Simulation summary

Q: What does DD-r2SCANH with spin-orbit coupling give for trigonal In4Sb2S9 (#165)?
A: The DD-r2SCANH minimum direct gap minus fundamental gap is 0.08 eV.

Q: What does DD-r2SCANH give for orthorhombic magnesium vanadium nitride (Mg2VN3) (#36)?
A: The DD-r2SCANH minimum direct gap minus fundamental gap is 0.36 eV.

Task: estimate the DD-r2SCANH with spin-orbit coupling result for ilmenite NaBiO3 (R-3).
Answer: DD-r2SCANH minimum direct gap minus fundamental gap 0.07 eV

Task: estimate the DD-r2SCANH with spin-orbit coupling result for tetragonal silver magnesium gallium selenide (AgMgGaSe3) (#122).
Answer: DD-r2SCANH minimum direct gap minus fundamental gap 0.00 eV

Q: What does DD-r2SCANH with spin-orbit coupling give for orthorhombic rubidium gold germanide (Rb3AuGe4) (#59)?
A: The DD-r2SCANH minimum direct gap minus fundamental gap is 0.20 eV.

Task: estimate the DD-r2SCANH result for HoAgTeS (P3m1) (remark: 4f levels left out).
Answer: DD-r2SCANH minimum direct gap minus fundamental gap 0.72 eV

Task: estimate the DD-r2SCANH result for Sc2Ti2O7 (C2/m).
Answer: DD-r2SCANH minimum direct gap minus fundamental gap 0.13 eV

Q: What does DD-r2SCANH with spin-orbit coupling give for cubic calcium hafnium oxide (Ca6HfO8) (#225)?
A: The DD-r2SCANH minimum direct gap minus fundamental gap is 0.00 eV.

Task: estimate the DD-r2SCANH with spin-orbit coupling result for Cd2SnGeP4 (I-4).
Answer: DD-r2SCANH minimum direct gap minus fundamental gap 0.00 eV